HSE06 predicts that substitutional Fe on the As site (Fe_As) in sinnerite (Cu6As4S9) (at (0.87, 0.29, 0.37), Wyckoff 1a) has a (−/2−) charge transition level above the VBM of 0.72 eV and a (−/2−) charge transition level below the CBM of 0.39 eV.
PBEsol+DMFT at 600 K with a fixed double counting, paramagnetic gives tetragonal CrTa8Nb7S8 (P4mm) (double counting: fixed, bands: pbesol, kelvin: 600) a DMFT bandgap E_g in the PM phase of 0.0 eV, a long-time μ_loc (DMFT) of 3.54 μB and an instantaneous local moment from dynamical mean-field theory of 3.8 μB.
PBEsol gives Si substituting for Al in Y2Cu3Zn4Al (P-4m2) (1 in 4) a substitution energy E_sub of -0.10 eV.
PBEsol predicts that orthorhombic YRh4Si2 (Pnma) has a (1/ρ)(dρ/dT) at 300 K of 0.37 % per K, a volume resistivity at 77 K of 10 μΩ cm, a 300 K resistivity of a 8 nm line along the most conductive of the three axes of 51 μΩ cm, an electronic mean free path λ at T = 300 K weighted by contribution to the current of 5.9 nm, a transport relaxation time τ_tr (Drude model, 300 K) of 17 fs and an electronic thermal conductivity from the Wiedemann–Franz law at 300 K of 12 W/m-K.
r2SCAN+rVV10 predicts that orthorhombic BaCaMgAs2 (Cmc21) (temp. 300 K) has a 50% thermal conductivity accumulation frequency at 100 nm grain size of 58 cm^-1 and a 90% thermal conductivity accumulation frequency at 100 nm grain size of 137 cm^-1.
HSE06 predicts that rhombohedral MgCd2Zn2O5 (R3m) (+2% (10-10) biaxial strain) (remark: without LO-TO splitting) has a maximum zone-center phonon frequency (no LO-TO splitting) of 616 cm^-1.
r²SCAN predicts that monoclinic CsPaO3 (C2/m) has a ΔE_f of -3.25 eV/atom.
r2SCAN+rVV10 with HSE06 band edges predicts that a cubic Mg2Ge(111)/hexagonal AcCl3(10-10) junction has a valence band offset ΔE_v (positive if lower in the substrate) of 4.95 eV and a conduction band offset ΔE_c (positive if lower in the substrate) of -0.90 eV.
r2SCAN+rVV10 with HSE06 band edges gives substitutional Sr on the Ag site (Sr_Ag) in monoclinic AgInSeS (Cc) (under the most favorable growth conditions for the defect) a defect formation energy at the valence band maximum (q = +1) of 0.45 eV and a defect formation energy at the valence band maximum (q = 0) of 1.65 eV.
r²SCAN predicts that monoclinic Sr4Au5Ge3 (Cm) has a shortest Au–Ge distance of 2.61 Å, an Au–Au nearest-neighbor distance of 2.80 Å, a shortest Sr–Au distance of 3.13 Å and a shortest Sr–Ge distance of 3.21 Å.
r2SCAN+rVV10 gives K3SbSeS3 (R3c) a crystallographic density D_x of 2.95 g/cm³, an energy above the convex hull of competing phases of 0 meV atom⁻¹ and an E_coh of 3.25 eV/atom.
HSE06 + SOC gives CuAlGeTe4 (I-4) an intrinsic conductivity normalised by the relaxation time τ at 300 K of 1.5e-05 ×10¹⁸ per Ω m s, an intrinsic conductivity normalised by the relaxation time τ at 600 K of 0.011 ×10¹⁸ per Ω m s and an intrinsic conductivity normalised by the relaxation time τ at 900 K of 0.13 ×10¹⁸ per Ω m s.
HSE06 predicts that orthorhombic PbIn2O5 (Cmcm) has a computed direct band gap of 1.74 eV and a computed E_g (with SOC) of 1.58 eV.
r2SCAN+rVV10 with HSE06 band edges gives Sn vacancy in Pt2SnS6 (C2/m) (in the growth that favours it most) (remark: further charges may be stable) a defect formation energy at the valence band maximum (q = +1) of 2.55 eV, a defect formation energy at the valence band maximum (q = 0) of 2.92 eV, a defect formation energy at the valence band maximum (q = -1) of 4.35 eV, a defect formation energy at the valence band maximum (q = -2) of 5.67 eV, a defect formation energy at the valence band maximum (q = -3) of 7.85 eV and a defect formation energy at the valence band maximum (q = -4) of 9.77 eV.
HSE06 predicts that trigonal ZnGaON (P3m1) has a computed band gap E_g of 0.96 eV.
HSE06 gives orthorhombic Al4CO4 (Cmc21) a computed band gap E_g of 5.19 eV.